Crystal & Theory & γ$_{int}$ [J m-2] \\
\hline
Sc$_3$CoC$_4$ on top of β-Ga$_2$O$_3$(001) & r2SCAN & -3.95 \\
Nb3Ir on Ga2AsSb(110) & r2SCAN & 0.87 \\
Sc$_3$Si$_5$ on top of GaP(100) & r2SCAN & 0.101 \\
LuB$_2$ on top of Ge(100) & r2SCAN & 1.25 \\
Nb$_4$N$_5$ on top of BP(110) & r2SCAN & 2.21 \\
V$_3$Sn on top of diamond(111) & r2SCAN & 2.84 \\
LaIr$_2$ on top of CdS(000$\bar{1}$) & r2SCAN & -0.65 \\
Ni$_2$Si on top of F-terminated diamond(110) & r2SCAN & -2.66 \\
YNi on top of Si(100) & r2SCAN & -0.77 \\
HfC on top of Ge(111) & r2SCAN & 0.96 \\
VNi$_2$ on top of Ge(100) & r2SCAN & 0.74 \\
NbPt2 on Ge(110) & r2SCAN & 0.63 \\